DFT results

DFT (r2SCAN) gives Fe$_{9}$ScW$_{2}$ [R$\bar{3}$m] an energy above hull of 130 meV/atom, a cohesive energy of 5.08 eV/atom, a states at Fermi level of 0.55 per eV per atom, an unenhanced Sommerfeld coefficient of 15.6 mJ/(mol K²), a density of 9.63 g/cm³ and a formation energy with spin-orbit coupling of 0.091 eV/atom.
PBEsol+DMFT predicts that Ru$_{2}$YZn$_{3}$ [Cmmm] has an electronic heat capacity coefficient γ of 11.178 mJ/(mol K²).
PBEsol+DMFT predicts that a (10$\bar{1}$0)-oriented film of B$_{2}$Fe (about 10 Å thick, with Co for the outermost Fe) has an electronic heat capacity coefficient γ of 5.700 mJ/(mol K²).
DFT (r2SCAN) gives CaCuGaMg [C2/m] an energy above hull of 97 meV/atom, a cohesive energy of 2.86 eV/atom, a states at Fermi level of 0.35 per eV per atom, an unenhanced Sommerfeld coefficient of 3.32 mJ/(mol K²) and a density of 3.95 g/cm³.